First-principles data

[r²SCAN] MgPd₂Si₂ in Fmmm, orthorhombic: bulk modulus = 124 GPa
[r²SCAN] Sc7In3 in Immm: bulk modulus = 69 GPa
[r²SCAN] Ba₂SrV₂O₈ in R3̄m, rhombohedral: bulk modulus = 82 GPa
[PBEsol] ordered Hf₀.₅Zr₁.₅NiGa₃ in R3m, rhombohedral: bulk modulus = 142 GPa
[r2SCAN+rVV10] La₃Si₂O in P1̄, triclinic: bulk modulus = 50 GPa
[r²SCAN] LaCoSn5 in P4/mmm: bulk modulus = 63 GPa
[r²SCAN] Zr₂Ir₂Zn in Immm, orthorhombic: bulk modulus = 181 GPa
[r2SCAN+U] CaPd₃V₄O₁₂ in R3̄, rhombohedral: bulk modulus = 226 GPa
[r²SCAN] Ta₂MnFe in P4/mmm, tetragonal: bulk modulus = 235 GPa
[r²SCAN] La₂NiCuSi₄ in Amm2, orthorhombic: bulk modulus = 107 GPa
[PBEsol] ordered Sr₁.₅Ca₀.₅Li in P4/mmm, tetragonal: bulk modulus = 14 GPa
[MACE-MPA-0 (machine-learned potential)] BaFeNiP₂ in F222, orthorhombic: bulk modulus = 93 GPa
[r²SCAN] TiSn3O8 in Immm: bulk modulus = 214 GPa
[PBEsol] InGa2Al3Sb6 in P3m1: bulk modulus = 50 GPa
[r²SCAN] perovskite-type NdRh₃B: bulk modulus = 185 GPa
[r²SCAN] Sc₂BiS in R3̄m, rhombohedral: bulk modulus = 80 GPa